Crystal & Symmetry & Method & Result \\
\hline
β-aluminium titanate & - & r2SCAN & total magnetic moment per atom 0.00 Bohr magnetons per atom \\
orthorhombic PdSe$_{2}$I (100) surface & Pmma & r²SCAN+rVV10 & surface energy γ 0.29 J/m² \\
MoBO3 & R-3c & r²SCANh & theoretical energy gap 2.88 eV \\
orthorhombic SnWO$_{4}$ (010)/rhombohedral InF$_{3}$ (01$\bar{1}$2) heterointerface & - & r²SCAN+rVV10 with HSE06 band edges & band offset VBM(SnWO$_{4}$) − VBM(InF$_{3}$) 4.44 eV; band offset CBM(SnWO$_{4}$) − CBM(InF$_{3}$) -0.217 eV \\
rhombohedral Na$_{3}$MoO$_{3}$F$_{3}$ & R3 & HSE06 & theoretical largest E$_{g}$ near the Fermi energy 5.716 eV; theoretical energy gap between occupied and unoccupied states 5.716 eV \\
trigonal Ba$_{2}$NiPtO$_{6}$ (barium nickel platinum oxide) & P$\bar{3}$m1 & r²SCAN+U & Wulff-shape surface energy Σγ_hkl A$_{hkl}$/ΣA_hkl 0.76 J/m²; surface area fraction of the dominant form on the equilibrium crystal shape 77 %; degree of flatness of the equilibrium particle shape 1; elongation of the crystal's equilibrium form 3.33; Wulff shape sphericity Ψ 0.79; E$_{f}$ of a 5 nm nanoparticle -1.734 eV per atom \\
tetragonal CaPdAgGe$_{2}$ (calcium palladium silver germanide) & I$\bar{4}$m2 & r2SCAN & heat of formation -0.50 eV per atom \\
rhombohedral NaSbSe$_{2}$ & R$\bar{3}$m & r2SCAN & electronic contribution to the dielectric constant 10.63; wavenumber of the lowest optical phonon at the Γ point 48 cm-1; wavenumber of the highest vibrational mode at the Brillouin zone center with TO–LO splitting 206 cm-1; mean polar phonon frequency 49 cm-1 \\